EuPdTl2 (Cmcm, #63); r2SCAN; occupation n_6s per Tl atom: 1.3; occupied Tl 6s band center relative to the Fermi level: -6.71 eV; occupation n_6p per Tl atom: 1.9; occupied Tl 6p band center relative to the Fermi level: -2.55 eV
CaAu3Ge2 (C2/m, #12); r2SCAN; occupation n_5d per Au atom: 9.7; occupied Au 5d band center relative to the Fermi level: -4.92 eV; occupation n_4s per Ge atom: 1.7; occupied Ge 4s band center relative to the Fermi level: -8.71 eV; occupation n_4p per Ge atom: 3.2; occupied Ge 4p band center relative to the Fermi level: -3.54 eV